Computed values

DFT-r2SCAN run on Dy2O3 (dysprosium oxide) (R-3c, No. 167) finished: electron DOS mass m_de = 0.47 m_0, effective density of states at the conduction band edge at 300 K = 8.2e+18 cm^-3, energy separation between the two lowest conduction bands = 1.52 eV
r2SCAN+rVV10 run on SnPTe3 (Pc) finished: electron DOS mass m_de = 2.5 m_0, effective density of states at the conduction band edge at 300 K = 9.9e+19 cm^-3, energy separation between the two lowest conduction bands = 0.12 eV, hole mass = 0.99 m_0, hole DOS mass m_dh = 2.1 m_0, N_v at 300 K = 7.4e+19 cm^-3